DFT results

According to DFT (r2SCAN), B20 TcSi has a superconducting pairing gap of 0.44 meV, a relative spread of the superconducting gap of 26 %, a London penetration depth λL of 77 nm, a superconducting coherence length of 86 nm, an electronic heat capacity coefficient renormalised by electron-phonon coupling of 4.8 mJ/(K² mol of formula units) and a N(EF) for both spins of 0.64 per eV per atom.